Calculated properties

- GaFeMn [I4mm, no. 107]: r2SCAN unit-cell volume (6 atoms) 79.92 Å³
- Pb2LaNbO6 [Pmm2]: PBE volume of the conventional unit cell 182.8 Å³, number of atoms in the cell 10, volume per atom 18.28 Å³
- Ir5CoV4 [P4/mmm, no. 123]: r2SCAN unit-cell volume (10 atoms) 134.9 Å³, volume per atom 13.49 Å³
- ordered Mg0.5Zn0.5O [Ima2, no. 46]: rigid-ion Morse (force field) unit cell volume (32 atoms) 396.0 Å³
- Cu2InAl3 [Fmm2]: PET-OMat-S (machine-learned potential) unit cell volume 388.6 Å³, number of formula units Z 4
- ordered SrSb0.5As2.5 [Cm, no. 8]: SevenNet-l3i5 (machine-learned potential) cell volume 443.6 Å³, number of atoms in the cell 16, volume per atom 27.72 Å³
- InNaSe2 [R-3m, no. 166]: HSEsol unit-cell volume (hexagonal axes) 281.2 Å³, number of atoms in the cell 12
- beta-quartz SiO2: rigid-ion Morse (force field) unit cell volume 124.6 Å³, number of formula units Z 3, volume per atom 13.85 Å³
- ZnGeN2 [P3m1, no. 156]: revPBE+D3(BJ) unit cell volume (Z = 1) 47.07 Å³, volume per atom 11.77 Å³
- Bi2CoZr4 [I4/mcm, no. 140]: r²SCAN+rVV10 unit cell volume 639.2 Å³, number of atoms in the cell 28
- CrMoB2 [I41md, no. 109]: r2SCAN unit cell volume 150.6 Å³, number of atoms in the cell 16
- TaSrS3 [Pnma, no. 62]: PBEsol cell volume (20 atoms) 403.6 Å³
- Sc2HfO5 [Cmcm]: r2SCAN conventional cell volume (32 atoms) 428.2 Å³
- ZnYCsF6 [Imma, no. 74]: r2SCAN unit-cell volume 668.9 Å³, number of atoms in the cell 36
- PbHgMg2 [Fm-3m, no. 225]: PBEsol conventional cell volume (Z = 4) 363.2 Å³, volume per atom 22.70 Å³
- Ti3NiPt2 [R3m, no. 160]: HSE06 unit cell volume (hexagonal axes, 18 atoms) 317.8 Å³
- CdMnSnO4 [Imma]: HSE06 volume of the conventional unit cell 371.0 Å³, number of formula units Z 4, volume per atom 13.25 Å³
- Ga3P2Bi [I-4m2, no. 119]: PET-OMAD-S (machine-learned potential) conventional cell volume 281.1 Å³, number of atoms in the cell 12
- Nb5TiSb2 [P-4m2, no. 115]: r²SCAN+SOC volume of the unit cell 146.2 Å³, number of formula units Z 1
- Fe2RhPd [P4/mmm]: r2SCAN unit cell volume (Z = 1) 54.76 Å³
- Ta2CN [Amm2, no. 38]: HSE06 unit-cell volume 280.0 Å³, number of atoms in the cell 24
- K4SrCd3Bi4 [I-42m]: r2SCAN volume of the conventional unit cell (24 atoms) 877.0 Å³
- PdHfSrAs2 [I-4m2, no. 119]: PBEsol volume of the unit cell 220.5 Å³, number of atoms in the cell 10
- K2AgAuZrTe4 [C222]: SCAN+rVV10 unit cell volume (18 atoms) 575.9 Å³
- Bi5SbWO12 [P1, no. 1]: CHGNet 0.3.0 (machine-learned potential) conventional cell volume 302.5 Å³, number of atoms in the cell 19, volume per atom 15.92 Å³
- CoIrScB2 [I-4m2, no. 119]: r2SCAN cell volume V 112.4 Å³, number of formula units Z 2
- delta-WN [P-6m2, no. 187]: PBE unit cell volume 20.70 Å³, number of atoms in the cell 2, volume per atom 10.35 Å³
- Ir2ZnGe [Fm-3m, no. 225]: vdW-DF2 unit-cell volume (Z = 4) 250.9 Å³, volume per atom 15.68 Å³
- HfAu2Te3 [C2/m, no. 12]: r²SCAN+rVV10 unit cell volume (24 atoms) 643.2 Å³
- Ir49W3Hf12 [Fm-3m, no. 225]: r2SCAN unit cell volume (Z = 4) 3863 Å³
- Ag2ZnSnSe2S2 [C2]: r²SCAN+rVV10 cell volume V 385.8 Å³, number of atoms in the cell 16, volume per atom 24.11 Å³
- Zn3Cu2Pt3 [Immm, no. 71]: PBEsol unit cell volume (16 atoms) 214.3 Å³, volume per atom 13.39 Å³